First-principles data

* CSi3 (space group P2/m): GGA-PBEsol unit-cell volume (8 atoms) 117.8 Å³
* TlAgZn3Te5 (space group P1): r2SCAN+rVV10 unit-cell volume 304.9 Å³, number of formula units Z 1
* LuBiSc$_2$O$_6$ (space group No. 123): MACE-MPA-0 (machine-learned potential) unit-cell volume 131.2 Å³, number of formula units Z 1, volume per atom 13.12 Å³
* Ba$_6$AuAs$_2$ (space group No. 12): r2SCAN+rVV10 unit-cell volume 890.6 Å³, number of formula units Z 2
* rock-salt TbP: r²SCAN unit-cell volume 184.8 Å³, number of formula units Z 4
* CdZn$_3$S$_4$ (space group No. 38): GGA-PBEsol unit-cell volume 345.3 Å³, number of formula units Z 2, volume per atom 21.58 Å³
* HfSnS$_4$ (space group No. 13): HSE06+D3 unit-cell volume 261.4 Å³, number of formula units Z 2
* 2H-GaP: DFT-LDA unit-cell volume (Z = 2) 80.22 Å³
* CuBaH3 (space group Pm-3m): GGA-PBEsol unit-cell volume (Z = 1) 57.95 Å³, volume per atom 11.59 Å³
* La$_3$Pt$_3$P$_2$ (space group No. 63): PET-OMAD-S (machine-learned potential) unit-cell volume (32 atoms) 699.5 Å³, volume per atom 21.86 Å³
* Rb$_4$La$_2$BiSbF$_{16}$ (space group No. 1): r²SCAN unit-cell volume 808.8 Å³, number of atoms in the cell 48, volume per atom 16.85 Å³
* Hf4CB3 (space group Pm-3m): DFT-LDA unit-cell volume (Z = 1) 104.2 Å³
* Ba$_2$Ir$_2$Al$_3$ (space group No. 12): r²SCAN unit-cell volume 327.7 Å³, number of formula units Z 2, volume per atom 23.41 Å³
* In$_3$AlAsSb$_3$ (space group No. 6): HSE unit-cell volume 254.1 Å³, number of atoms in the cell 8
* Hg$_2$Zn$_3$S$_5$ (space group No. 160): HSE unit-cell volume (hexagonal axes, 30 atoms) 667.5 Å³
* MnGa (space group No. 198): SOGGA unit-cell volume 103.1 Å³, number of formula units Z 4
* B20 NiSi: DFT-LDA unit-cell volume (Z = 4) 87.39 Å³
* Co$_3$Rh$_2$Pt$_2$ (space group No. 12): r²SCAN unit-cell volume (Z = 2) 184.8 Å³, volume per atom 13.20 Å³
* HfPd$_6$Cd (space group No. 123): DFT-LDA unit-cell volume 120.2 Å³, number of formula units Z 1
* Li$_{10}$SiP$_2$S$_{12}$ (space group No. 105): HSE unit-cell volume (50 atoms) 959.4 Å³, volume per atom 19.19 Å³
* Mg$_2$Pt$_2$Sc$_2$O$_9$ (space group No. 165): HSE unit-cell volume (Z = 2) 330.9 Å³, volume per atom 11.03 Å³
* CaSiN$_2$ (space group No. 122): GGA-PBEsol unit-cell volume 190.7 Å³, number of formula units Z 4
* spodumene (LiAlSi$_2$O$_6$): r2SCAN+D3(BJ) unit-cell volume 385.6 Å³, number of atoms in the cell 40
* ScRuZn$_6$ (space group No. 225): GGA-PBE unit-cell volume (Z = 4) 484.2 Å³, volume per atom 15.13 Å³
* Ag$_4$AsF (space group No. 166): GGA-PBE unit-cell volume (hexagonal axes, Z = 3) 325.5 Å³
* HfV$_5$Cr$_2$ (space group No. 139): GGA-PBEsol unit-cell volume 214.0 Å³, number of formula units Z 2
* Cs$_2$NaAs (space group No. 194): MACE-MPA-0 (machine-learned potential) (remark: doubtful: it relaxed to a cell whose proportions differ from the given one's by over 8%) unit-cell volume (Z = 2) 356.0 Å³, volume per atom 44.50 Å³
* MoRu (space group No. 187): DFT-LDA unit-cell volume (Z = 1) 28.14 Å³, volume per atom 14.07 Å³
* Nb$_2$VGe$_6$ (space group No. 21): r²SCAN unit-cell volume 281.5 Å³, number of formula units Z 2, volume per atom 15.64 Å³
* CsWPt$_5$Tl$_2$ (space group No. 123): r2SCAN+rVV10 unit-cell volume 203.0 Å³, number of atoms in the cell 9, volume per atom 22.55 Å³
* TiSnTe$_4$ (space group No. 36): rev-vdW-DF2 unit-cell volume (Z = 4) 718.0 Å³
* HfTi3Ir2Al16 (space group I4mm): PET-OMat-S (machine-learned potential) unit-cell volume (44 atoms) 726.3 Å³